{"formula": "Co4Ni15Pt", "sg": "P4/mmm, #123", "xc": "r2SCAN", "nearest neighbours (Co–Ni) [Å]": 2.44, "nearest neighbours (Ni–Ni) [Å]": 2.44, "nearest neighbours (Ni–Pt) [Å]": 2.52}